face-centered cubic molybdenum; PBEsol; unit cell volume (4 atoms): 62.19 Å³
Rh4Ga3Ge (P4/mmm); PBEsol; cell volume: 108.7 Å³; number of atoms in the cell: 8
SbScSnTe4 (R3m); optB88-vdW; unit cell volume (hexagonal axes, Z = 3): 690.3 Å³
dicalcium nitride (R-3m); revTPSS; cell volume V (hexagonal axes): 215.3 Å³; number of atoms in the cell: 9
tantalum tetrachloride (C2/m); PET-MAD (a learned potential that was trained on r2SCAN), at its own relaxed structure and not DFT's; unit cell volume: 519.2 Å³; number of atoms in the cell: 20
AsCaGe2P (P2/m); LDA; unit-cell volume: 204.7 Å³; number of formula units Z: 2
manganese disulfide (P-4m2); PBE; unit cell volume: 72.39 Å³; number of atoms in the cell: 3; volume per atom: 24.13 Å³
F12MnTa2 (P-1); r2SCAN+U+rVV10; unit cell volume (Z = 1): 203.6 Å³
zircon-type calcium chromate; r2SCAN+rVV10; cell volume V (Z = 4): 322.3 Å³
Sc4BN5 (C2/m); PET-MAD-S 1.6 (machine-learned potential); cell volume: 208.3 Å³; number of formula units Z: 2
AlPtSc (Pnma); HSEsol; conventional cell volume (12 atoms): 204.8 Å³
BiCeH2Ni (P63/mmc); r2SCAN; unit cell volume (Z = 2): 150.7 Å³; volume per atom: 15.07 Å³
BiZn(OH)Te2·3H2O (Cm); optB86b-vdW; unit-cell volume: 446.4 Å³; number of formula units Z: 2
AsIn2P (Pca21); r2SCAN; conventional cell volume (16 atoms): 396.6 Å³
Hg5MgS3Se3 (P3m1); PBEsol; cell volume V: 319.3 Å³; number of formula units Z: 1
Ca4SnAs4 (P-421c); r2SCAN+rVV10; conventional cell volume (Z = 2): 494.6 Å³